Calculated properties

| crystal | symmetry | case | theory | remark | result |
|---|---|---|---|---|---|
| MoO(OH)3 | P1 | - | r2SCAN+U+rVV10 | - | largest atomic moment 0.44 μB; magnetisation 0.15 T; lead of parallel spins over the best other order 1 meV per magnetic atom |
| delta-NTi | - | - | LDA | - | reflectance at 58.4 nm by TDDFT 20.4 %; reflectance at 30.4 nm by TDDFT 1.7 %; depth of absorption at 58.4 nm by TDDFT 5.7 nm; depth of absorption at 30.4 nm by TDDFT 10.3 nm |
| CGe | #166 | -1.2% biaxial strain in the (0001) plane | PBEsol | - | bulk modulus 179 GPa |
| ZrTaB8 | Amm2 | - | r²SCAN | - | density 6.98 g/cm³; cohesive energy 6.72 eV/atom; states at Fermi level 0.22 per eV per atom |
| Mn2Te4Zn | #227 | - | r²SCAN | - | largest atomic moment 4.13 μB; magnetisation 0.49 T; size of the spin polarisation at Fermi level 99 %; lead of parallel spins over the best other order 68 meV per magnetic atom |
| O6Pb2TiZr | #25 | - | rVV10 | doubtful: it includes the strain energy of another functional's geometry | energy of formation -2.6 eV per atom |
| KPdCrF6 | F-43m | - | r2SCAN+U fit to orders, mean field | - | mean-field Curie temperature by the fit to orders 240 K |
| B3InP4 | #121 | - | LDA | - | elastic constant C13 84.01 GPa; elastic constant C33 238.7 GPa; elastic constant C44 115.9 GPa; Poisson's ratio (Hill average) 0.207; Vickers hardness (empirical estimate) 14.88 GPa; longitudinal speed of sound in a polycrystal 8.146 km/s |